DFT results

Formula	System	Functional	Remark	Result
film of Dy on AlP(110)	-	r²SCAN with HSE06 band edges	this method failed a lab check: a barrier's change between two contacts on one III–V crystal; this method failed a lab check: a barrier's change between two nitrides or other such compounds on Si or Ge; 4f levels left out	Schottky barrier to the conduction band 0.434 eV; Schottky barrier to the valence band 1.82 eV
P in place of Si at the interface of PdSi(001) on Si(111)	1.3×10¹⁴ per cm²	HSE06	a nearly equal site gives another shift; an idealized interface; the same calculation in r2SCAN failed its lab check	electron injection barrier at the contact 0.76 eV; hole Schottky barrier height 0.39 eV
Pt(111) on CaWO4(001) (scheelite structure)	-	r²SCAN+rVV10 with HSE06 band edges	-	Schottky barrier to the conduction band 1.79 eV
P63/mmc Ti(10-11) on Cmcm NaAlF4(010)	-	r²SCAN+rVV10 with HSE06 band edges	this method failed a lab check: a barrier's change between two metals on one substrate	Schottky barrier to the conduction band 1.75 eV; Schottky barrier to the valence band 7.55 eV
SiO<sub>2</sub>(110) [I-42d] contacted by hexagonal HfB<sub>2</sub>(11-20)	-	r²SCAN+rVV10 with HSE06 band edges	this method failed a lab check: a barrier's change between two metals on one substrate	Schottky barrier to the conduction band 3.04 eV; Schottky barrier to the valence band 4.79 eV
orthorhombic CoAsS(010) contacted by fcc Cu(100), fit 3	-	r²SCAN+rVV10 with HSE06 band edges	this method failed a lab check: a barrier's change between two metals on one substrate	Schottky barrier to the conduction band 0.755 eV; Schottky barrier to the valence band 1.03 eV
tetragonal FeGa<sub>3</sub>(101) contacted by hexagonal ScB<sub>2</sub>(10-11)	-	r²SCAN+rVV10 with HSE06 band edges	this method failed a lab check: a barrier's change between two metals on one substrate	Schottky barrier to the conduction band 0.19 eV; Schottky barrier to the valence band 0.73 eV
Sn(100) on YF3(010) (β-YF3 structure)	-	r²SCAN+rVV10 with HSE06 band edges	-	Schottky barrier to the conduction band 3.77 eV